Simulation summary

DFT (r2SCAN) predicts that Pt2Ga (space group Pmma) has a resistivity times mean free path along worst axis of 78.6 ×10⁻¹⁶ Ω m².
r2SCAN+rVV10 predicts that Y4GeSb2Se (space group P2/m) has a resistivity times mean free path along worst axis of 79.5 ×10⁻¹⁶ Ω m².
DFT (r2SCAN) predicts that ScZr2Al (space group I4/mmm) has a resistivity times mean free path along worst axis of 26.6 ×10⁻¹⁶ Ω m².
DFT (r2SCAN) predicts that Sc2PdSn (space group P21/m) has a resistivity times mean free path along worst axis of 62.0 ×10⁻¹⁶ Ω m².
DFT (r2SCAN) predicts that Mg2Pt3Zn4 (space group C2/m) has a resistivity times mean free path along worst axis of 13.4 ×10⁻¹⁶ Ω m².
DFT (r2SCAN) gives Ca2Rh3PdGa4 (space group P-4m2) a resistivity times mean free path along worst axis of 25.4 ×10⁻¹⁶ Ω m².
DFT (r2SCAN) predicts that La2NiRh4Ge3 (space group P-4m2) has a resistivity times mean free path along worst axis of 104 ×10⁻¹⁶ Ω m².
DFT (r2SCAN) predicts that TaNi2 (space group I4/mmm) has a resistivity times mean free path along worst axis of 16.3 ×10⁻¹⁶ Ω m².
DFT (r2SCAN) predicts that Mg2Pd4Pt2B (space group I4/mmm) has a resistivity times mean free path along worst axis of 17.5 ×10⁻¹⁶ Ω m².
DFT (r2SCAN) predicts that Zr3MnNi8 (space group R3m) has a resistivity times mean free path along worst axis of 28.4 ×10⁻¹⁶ Ω m² and a spin polarisation of current of 11 %.
DFT (r2SCAN) predicts that Zr2TaRu3 (space group Cmmm) has a resistivity times mean free path along worst axis of 15.4 ×10⁻¹⁶ Ω m².
DFT (r2SCAN) gives BaRh2Si (space group Pmmn) a resistivity times mean free path along worst axis of 57.8 ×10⁻¹⁶ Ω m².
r2SCAN+rVV10 gives BaSrZnGa (space group R3m) a resistivity times mean free path along worst axis of 69.7 ×10⁻¹⁶ Ω m² and a spin polarisation of current of -23 %.
r2SCAN+U gives Ca3CmTi4O12 (space group Pm) a resistivity times mean free path along worst axis of 60.6 ×10⁻¹⁶ Ω m² and a spin polarisation of current of -100 %.
DFT (r2SCAN) gives Pd2Ag4Au3 (space group C2/m) a resistivity times mean free path along worst axis of 14.5 ×10⁻¹⁶ Ω m².
DFT (r2SCAN) predicts that MnRuIr2 (space group I4/mmm) has a resistivity times mean free path along worst axis of 25.1 ×10⁻¹⁶ Ω m².